First-principles data

Calculations on TiGa₂Al [I-4m2] with r2SCAN yield a colour parameter L* of 77, a CIELAB a* of -3, a colour coordinate b* of 0.00 and a metric chroma C*ab of 3.
Calculations on Sr₃Au₈Al₃ [C2/m] with r2SCAN yield a colour parameter L* of 82, a CIELAB a* of 2, a colour coordinate b* of 3 and a metric chroma C*ab of 4.
Calculations on Ti₆CTe [R-3m] with r2SCAN yield a colour parameter L* of 80, a CIELAB a* of -3, a colour coordinate b* of 2 and a metric chroma C*ab of 3.
With r2SCAN, we obtain for PdGa₅ [P2₁/m] a colour parameter L* of 86, a CIELAB a* of -4, a colour coordinate b* of -1 and a metric chroma C*ab of 4.
Calculations on La₄Bi₂PTe [P2/m] with r2SCAN+rVV10 yield a colour parameter L* of 66, a CIELAB a* of -2, a colour coordinate b* of -3 and a metric chroma C*ab of 4.
Calculations on MoMn2 [Fd-3m] with r2SCAN yield a colour parameter L* of 81, a CIELAB a* of 0.00, a colour coordinate b* of 0.00 and a metric chroma C*ab of 0.00.
Calculations on Zr2Ni2Zn3 [C2/m] with r2SCAN yield a colour parameter L* of 76, a CIELAB a* of 3, a colour coordinate b* of 0.00 and a metric chroma C*ab of 3.
Calculations on Ca₂YZn₄Ge₄ [Immm] with r2SCAN yield a colour parameter L* of 73, a CIELAB a* of -2, a colour coordinate b* of -4 and a metric chroma C*ab of 4.